Calculated properties

zinc-blende InSb, wavelength: 270, thickness: 10 by r2SCAN → spectral reflectance at 270 nm 53 %, LSPR quality factor −ε′/ε″ (λ = 270 nm) 0.50, CIE L* 70, a* value 2, yellowness (b*) 5, C* 5